Formula, Space group, System, Functional, Surface energy [J/m2]
Hf₂ZnN, #194, (202̄1) facet, r2SCAN+rVV10, 2.09
Ti5VRh6, Immm, (123) surface, LDA, 2.39